Calculated properties

crystal & symmetry & case & functional & result \\
\hline
Ti3TaTe8 & R-3m & - & r²SCAN+rVV10 & real part of the relative permittivity at 633 nm 5.1; imaginary part of the relative permittivity at 633 nm 4.7 \\
tetragonal ordered RhZn$_{0.5}$Mg$_{0.5}$ & P4/mmm & - & MACE-MPA-0 (machine-learned potential) & volume 14.6 Å³ per atom \\
rhombohedral MoS$_2$Se$_2$V & R3m & biaxial ε$_∥$ = -2.4%, (0001) plane & rev-vdW-DF2 & volume 18.2 Å³ per atom \\
rhombohedral Ni$_2$O$_6$SbZn & R3 & - & r²SCAN+U & ΔH$_f$ -1.41 eV atom⁻¹ \\
AlCTa$_2$ MAX phase & P6$_3$/mmc & - & r²SCAN & total DOS at the Fermi energy calculated with SOC 0.35 per eV per atom; cohesive energy E$_c$ including the spin-orbit interaction 7.16 eV atom⁻¹ \\
NaSn2 & C2/m & - & r²SCAN & incompressibility 30 GPa \\
K3LiZn2F9 & P-3m1 & - & HSE06 & theoretical band gap in one spin channel 8.29 eV \\
monoclinic CuGeMg$_2$ & P2$_1$/m & - & r²SCAN & λ at the reflectance dip 690 nm; reflectance at the local minimum of the reflection spectrum 53 % \\